Computed values

* C5H6N2O5 (#2), biaxial ε∥ = +1.2%, (001) plane: HSE06+D3(BJ) theoretical VBM–CBM gap 3.6 eV
* Ca2Nb2O7 (Fd-3m): r2SCAN meta-GGA theoretical VBM–CBM gap 2.0 eV; vs observed: Ca2Nb2O7 (phase not stated): band gap = 4.3 eV (powder)
* Mg2AlAsN4 (#82): r²SCAN+rVV10 theoretical VBM–CBM gap 3.8 eV
* AlB2N2P (#119), uniaxial [110] strain of +1.5%: HSE06 hybrid DFT theoretical VBM–CBM gap 2.1 eV